Calculated properties

Compound & Space group & System & Method & Remark & Result \\
\hline
ZrTiZn2 & P4/mmm & - & DFT (r2SCAN) & - & mean Bader charge on zirconium atoms 1.06 e; mean Bader charge on titanium atoms 1.10 e; mean Bader charge on zinc atoms -1.08 e \\
half-Heusler LiZnP(110) on orthorhombic Ca3AsN(001), fit 2 & - & - & r²SCAN+rVV10 & - & work of separation 1.23 J/m^2; shortest nearest-neighbor distance across the interface 1.98 angstrom; dipole-induced potential shift at the interface 1.85 eV \\
NS2 & P42nm & - & r²SCAN+D3(BJ) & - & volume 19.4 Å3/atom \\
MgCdTe2 & Pmc21 & point defect Te_Cd & hybrid DFT (HSE06) & - & transition level ε(2+/+) measured from the VBM 0.30 eV; transition level ε(2+/+) measured down from the CBM 2.12 eV; transition level ε(+/0) measured from the VBM 0.57 eV; transition level ε(+/0) measured down from the CBM 1.85 eV; transition level ε(0/2-) measured from the VBM 1.64 eV; transition level ε(0/2-) measured down from the CBM 0.77 eV \\
Rh4SnAs3 & Pm & - & DFT (r2SCAN) & - & interband contribution to ε2 at 3 eV 15; interband contribution to ε2 at 5 eV 13 \\
Ag2CuTaTe4 & P-42m & T = 600 K & r²SCAN+rVV10 & - & lattice thermal conductivity κL of an individual 100 nm crystallite along the a axis 0.70 W/mK; intragrain lattice thermal conductivity along b for a grain size of 100 nm 0.70 W/mK; intragranular κ_lat along the c axis (grain size 100 nm) 0.94 W/mK \\
VNbO4(010) surface & C2/c & 10.0 Å thick & DFT (r2SCAN) & doubtful: the cell isn't fully relaxed & net spin moment 0.33 μ_B/atom \\
Bi14O16(SeO4)5 & C2 & point defect Zr_Bi, 4c site at fractional coordinates (0.03, 0.0, 0.32), chemical potentials from the compound's predicted decomposition products & r²SCAN with HSE06 band edges & - & formation energy at the VBM for charge state +1 -0.67 eV; formation energy at the VBM for charge state 0 1.88 eV; formation energy at the VBM for charge state -1 3.42 eV \\
Pt3IrTe8 & C2/m & - & r²SCAN+rVV10 & - & volume 24.9 Å3/atom \\
interface between Ni(001) and La2SiO5(−101) & - & - & r²SCAN+rVV10 & this method failed a lab check: a work of adhesion's change between two substrates & work of separation 1.45 J/m^2; adhesion work (no more than twice the surface energy of the metal) 1.45 J/m^2; equilibrium contact angle 120 ° \\
alpha-stannous selenide & Pnma & n-type conduction & PBEsol on HSE06 bands + spin-orbit coupling & - & m*_cond ∥ a at T = 300 K 0.46 m0; m*_cond ∥ b at T = 300 K 0.17 m0; conductivity effective mass along the c axis at 300 K 0.18 m0 \\
Sc5Mo2C7 & Cmmm & - & DFT (r2SCAN) & - & reflectivity for light of wavelength 450 nm 45 %; reflectivity for light of wavelength 550 nm 44 %; reflectivity for light of wavelength 633 nm 41 %; reflectivity for light of wavelength 650 nm 41 % \\